Calculated properties

triclinic Ta1 Ti1 W8 [P-1] was studied in HSE12s+SOC, where its unit-cell volume (Z = 1) equals 159.5 Å³.
monoclinic Ge1 Ta2 Te4 [P2_1/c] was studied in r2SCAN+rVV10, where its cell volume V equals 737.8 Å³, its number of formula units Z equals 4 and its volume per atom equals 26.35 Å³.